First-principles data

[r²SCAN] La2Ni4GeP3 [P-4m2]: band centre from the Fermi level (filled shells, Ge 4s) = -8.85 eV, electrons per atom (filled shells, Ge 4p) = 2.8, band centre from the Fermi level (filled shells, Ge 4p) = -3.78 eV, electrons per atom (filled shells, P 3p) = 3.8, band centre from the Fermi level (filled shells, P 3p) = -4.20 eV